First-principles data

Formula & Symmetry & System & Method & Remark & Result \\
\hline
Bi$_{2}$Sc$_{2}$Sb$_{2}$S$_{9}$ & Cm & - & rev-vdW-DF2 & doubtful & electron band mass 0.83 m₀ \\
CoPtIrO6 & P-31c & at 300 K & r2SCAN+U & - & intragranular κ$_{lat}$ along the a axis (grain size 100 nm) 8.7 W/m·K; κ$_{L}$ ∥ b (within one 100 nm grain) 8.7 W/m·K; lattice thermal conductivity κ$_{L}$ of an individual 100 nm crystallite along the c axis 4.3 W/m·K \\